First-principles data

[r2SCAN] Li2BaPt2 (I4/mmm): calculated band gap = 0.0 eV
[DD-r²SCANH with spin-orbit coupling] lithium antimonate (Pnna, orthorhombic): calculated band gap = 5.8 eV